DFT results

monoclinic AuPt3Hf4 (Pm)
functional: r²SCAN
volume: 19 Å³/atom

rhombohedral ScMg2SbO6 (R3)
functional: r²SCAN
remark: signs depend on the cell's orientation
electrons' part of the Pockels coefficient (r33): 1.27 pm/V
electrons' part of the Pockels coefficient (r13): -0.29 pm/V
electrons' part of the Pockels coefficient (r22): -0.59 pm/V
electrons' part of the Pockels coefficient (r11): 0.18 pm/V
electrons' part of the Pockels coefficient (r51): -0.29 pm/V
electrons' part of the Pockels coefficient (r41): 0.00 pm/V

orthorhombic IrNb (Pmma), substitutional vanadium on the Nb site (site 2 of 2), 1 in every 12 substituted
functional: HSE
substitution energy: 0.2 eV

Pb2InBr5 (P21/c)
functional: r2SCAN+rVV10
shear modulus: 11.5 GPa
Young's modulus: 30.1 GPa
Poisson ratio: 0.31
density: 6.22 g/cm³
hydrostatic bulk modulus: 26.1 GPa
universal anisotropy index: 0.23

monoclinic SnRh2Ca2 (C2/c)
functional: r²SCAN
mean interband ε2 from 800 to 2500 nm: 30

monoclinic Cr4Cu2CaBa4F28 (C2)
functional: r2SCAN+U shifted to the HSE06 gap
refractive index at long wavelengths: 1.89
electronic permittivity: 3.57
refractive index at 589 nm: 1.32
birefringence at long wavelengths: 0.386
birefringence at 589 nm: 0.578
onset of direct absorption at 1 per μm: 1.38 eV

tetragonal Zr3Ba4O10 (I4/mmm), substitutional Dy on the Ba site, 4e site (0, 0, 0.3)
functional: r2SCAN with HSE06 band edges
remark: further charges may be stable; 4f levels left out
transition level above valence band (+1/0): 4.68 eV
transition level below conduction band (+1/0): 0.00 eV

LiSrIn4 (Cmcm)
functional: r²SCAN
density: 6.00 g/cm³
energy above competing phases: 59 meV/atom
cohesive energy: 2.56 eV/atom
states at Fermi level: 0.32 per eV per atom

tetragonal TlAgAt2 (I4/mcm)
functional: HSE
calculated band gap: 1.6 eV

monoclinic ZnLa4Se2S (P2/m)
functional: r2SCAN+rVV10
mean Bader charge (La): 1.50 e
mean Bader charge (Zn): -1.56 e
mean Bader charge (Se): -1.45 e
mean Bader charge (S): -1.54 e

orthorhombic Mn2Cu3Sr4O4Se4 (Ibam)
functional: r²SCAN
net moment: 0.0 μB/atom

V3Ge in contact with SiGe(110)
functional: r2SCAN with HSE06 band edges
electron barrier: 0.596 eV
hole barrier: 0.438 eV

TiPdGe on Si(110)
functional: r2SCAN with HSE06 band edges
remark: this method failed its lab check
electron barrier: 0.57 eV
hole barrier: 0.55 eV

hexagonal Al4Sc5 (P63/mcm)
functional: r²SCAN
Curie Weiss temperature: 18 K

Yb2SiO4(CO3) (P-1)
functional: HSE
calculated least direct gap: 4.34 eV

monoclinic Ni2Ba3Sb4 (C2/m)
functional: r2SCAN+rVV10
mean Bader charge (Ba): 1.26 e
mean Bader charge (Ni): -0.30 e
mean Bader charge (Sb): -0.79 e